First-principles data

Pmmn TaNi3(010) on Fm-3m HfO2(111) / r²SCAN+rVV10 / shortest interfacial contact distance: 2.03 Å / interface dipole: 0.18 eV
tetragonal tin(110)/tetragonal HfSiS(001) stack / r²SCAN+rVV10 / interface separation energy: 0.372 J/m^2 / shortest interfacial contact distance: 3.13 Å / work function of the film minus that of the substrate: -0.234 eV
C7H6BrCl (Pna21) / r²SCAN with spin–orbit coupling / r2SCAN-calculated gap including spin-orbit effects: 3.75 eV
orthorhombic intermetallic Hf$_{5}$VAg$_{4}$ (Cmmm) / MACE-MPA-0 (machine-learned potential) / formation enthalpy: 0.00 eV per atom
orthorhombic gallium aluminum nitride Ga$_{2}$AlN$_{3}$ (Imm2), N$_\text{Ga}$ / HSE06 / (+/2+) charge transition level above the VBM: 0.85 eV / (+/2+) charge transition level below the CBM: 2.91 eV / (0/+) charge transition level above the VBM: 2.12 eV / donor ionization energy (0/+): 1.65 eV / acceptor ionization energy (−/0): 2.35 eV / (−/0) charge transition level below the CBM: 1.42 eV
orthorhombic Zn$_{3}$SiAs$_{4}$ (Pmn2$_{1}$) / r²SCAN / bulk resistivity times mean free path along the axis where the product is largest: 28.5 ×10⁻¹⁶ Ω m²
ZrCl (R-3m), holes / r²SCAN with spin–orbit coupling (remark: The undoped crystal's own electrons and holes change the coefficient by 10 μV/K or more up to 10²⁰ per cm³ at 300 K, up to 10²⁰ at 600 K and up to 10²¹ at 900 K, and the second set's often at heavier doping and lower temperature too. Those values, of which some even have their sign reversed, hang on the overlap, and on giving electrons and holes the same relaxation time. r2SCAN can close a real gap. HSE06 gives these bands no gap) / thermoelectric power (TEP) at 600 K with doping of 1e+18 per cubic centimetre: -44 μV K⁻¹ / thermoelectric power (TEP) at 600 K with doping of 1e+19 per cubic centimetre: -43 μV K⁻¹ / thermoelectric power (TEP) at 600 K with doping of 1e+20 per cubic centimetre: -37 μV K⁻¹ / thermoelectric power (TEP) at 600 K with doping of 1e+21 per cubic centimetre: 24 μV K⁻¹
tetragonal Ca$_{8}$Sb$_{4}$H$_{2}$O (I4/mmm) / r²SCAN shifted to the HSE06 gap / computed blueshift of the absorption onset from the bandgap: 0.46 eV / E$_{onset}$ (direct absorption, α = 10/μm): 2.47 eV / direct optical absorption coefficient α at λ = 589 nm: 4.7 per μm / maximum theoretical PV efficiency for a 0.5-micrometer-thick absorber (direct absorption only): 18.8 %
VCrRh6 (P4/mmm) / r²SCAN / principal component of the electric field gradient at the vanadium site: -0.32 ×10²¹ V/m² / EFG asymmetry (V): 0.00 / size of the V NMR quadrupolar coupling C$_{Q}$: 0.405 MHz / highest NQR transition frequency for V: 0.087 MHz / principal component of the electric field gradient at the chromium site: 0.65 ×10²¹ V/m² / EFG asymmetry (Cr): 0.00
orthorhombic potassium silver trifluoride (Pnma) / r²SCAN shifted to the HSE06 gap / computed blueshift of the absorption onset from the bandgap: 0.22 eV / E$_{onset}$ (direct absorption, α = 10/μm): 2.66 eV / direct optical absorption coefficient α at λ = 589 nm: 0.012 per μm / maximum theoretical PV efficiency for a 0.5-micrometer-thick absorber (direct absorption only): 15.4 %
monoclinic lithium yttrium iodide LiYI$_{3}$ (P2$_{1}$/m) / r²SCAN+rVV10 / magnetic moment per atom: 0.00 μ_B/atom
C3H3CuN2 (P21/c) / r²SCAN+rVV10 / ΔE$_{hull}$: 269 meV per atom / cohesive energy: 4.78 eV per atom / mass per unit volume: 1.96 g/cm^3
orthorhombic Al$_{5}$Ga$_{2}$RbO$_{2}$N$_{6}$ (Cmc2$_{1}$) / r²SCAN+rVV10 / V/N: 11.7 A^3/atom
monoclinic pentacopper silicide (C2/m) / SevenNet-l3i5 (machine-learned potential) / V/N: 11.9 A^3/atom
dolomite calcium magnesium dicarbonate, Ca$_\text{i}$ / DD-RSH-CAM (remark: further charges may be stable) / (+/2+) charge transition level above the VBM: 6.13 eV / (+/2+) charge transition level below the CBM: 4.10 eV / (0/+) charge transition level above the VBM: 6.94 eV / donor ionization energy (0/+): 3.29 eV
tetragonal diarsenic pentoxide (P4$_{1}$2$_{1}$2), Sb$_\text{As}$, 4a site (0.1, 0.1, 0), in equilibrium with the host's decomposition products / r²SCAN with HSE06 band edges / formation energy for E$_{F}$ in the middle of the band gap: 0.26 eV
orthorhombic barium manganese tetrafluoride (Cmc2$_{1}$) / PBEsol+U / high-frequency dielectric constant: 2.49 / ionic dielectric constant: 9.11 / real part of the refractive index: 1.58 / birefringence δ: 0.038 / reflectance R (hν < E$_{g}$): 0.050 / electronic contribution to the polarizability: 7.54 Å³ per formula unit [experiment: refractive index 1.505 (at 589 nm, greatest principal value)]
monoclinic intermetallic Sc$_{2}$Pt$_{2}$In$_{3}$Al (Cm) / r²SCAN / Sc 3d partial density of states at the Fermi level per eV per Sc atom: 0.74 / Pt 5d partial density of states at the Fermi level per eV per Pt atom: 0.14 / In 5s partial density of states at the Fermi level per eV per In atom: 0.023 / In 5p partial density of states at the Fermi level per eV per In atom: 0.26 / Al 3p partial density of states at the Fermi level per eV per Al atom: 0.22
MnSnVF6 (P-31c), (10-10) surface, ending in Mn (out of MnV) over half a plane of F, half a plane of F, V (out of MnV) and Sn2F4 / r²SCAN+U / energy of occupied surface states above the valence band maximum: 0.23 eV / mean tensile surface stress (τ$_{11}$ + τ$_{22}$)/2: 0.5 N/m
cubic cobalt tin boride Co$_{3}$SnB (111) (Pm$\bar{3}$m), B termination above Co$_{3}$Sn and, on the other side, Co$_{3}$Sn termination above B / r²SCAN / surface energy γ̄ (mean of top and bottom surfaces): 1.88 J/m^2 / mean direction-averaged surface stress (tensile positive): 2.6 N/m
orthorhombic rubidium uranium oxide RbU$_{3}$O$_{9}$ (Cmmm) / r²SCAN+U shifted to the HSE06 gap / E$_{onset}$ (direct absorption, α = 1/μm): 4.06 eV / computed blueshift of the absorption onset from the bandgap: 1.25 eV / E$_{onset}$ (direct absorption, α = 10/μm): 4.20 eV / direct optical absorption coefficient α at λ = 589 nm: 0.00 per μm / maximum theoretical PV efficiency for a 0.5-micrometer-thick absorber (direct absorption only): 1.1 %
tetragonal intermetallic TiMoPd (P4/nmm) / HSE06 / C33: 238.9 GPa / C44: 89.04 GPa / Poisson's ratio (Voigt–Reuss–Hill average): 0.311 / longitudinal sound speed in the polycrystalline material: 5.756 km s⁻¹ / aggregate shear-wave velocity V$_{S}$: 3.013 km s⁻¹ / Debye temperature from elastic constants: 403.7 K
MgZrAg (P4/nmm) / HSE06 / N(E) within ~0.2 eV of E$_{F}$: 0.280 states/eV per atom
rhombohedral Sn$_{3}$Bi$_{2}$Te$_{2}$S$_{4}$ (R$\bar{3}$m), mobile electrons / r²SCAN with spin–orbit coupling (remark: The undoped crystal's own electrons and holes change the coefficient by 10 μV/K or more up to 10¹⁹ per cm³ at 300 K, up to 10¹⁹ at 600 K and up to 10²⁰ at 900 K, and the second set's often at heavier doping and lower temperature too. Those values, of which some even have their sign reversed, hang on the gap, and on giving electrons and holes the same relaxation time. r2SCAN usually makes a gap too narrow. HSE06 gives these bands a gap of 0.12 eV) / thermoelectric power (TEP) at 900 K with doping of 1e+18 per cubic centimetre: 29 μV K⁻¹ / thermoelectric power (TEP) at 900 K with doping of 1e+20 per cubic centimetre: -102 μV K⁻¹ / thermoelectric power (TEP) at 900 K with doping of 1e+21 per cubic centimetre: -83 μV K⁻¹